According to r2SCAN meta-GGA, Zn2MoO5 [#14] has a magnetic moment per atom of 0.00 μB/atom.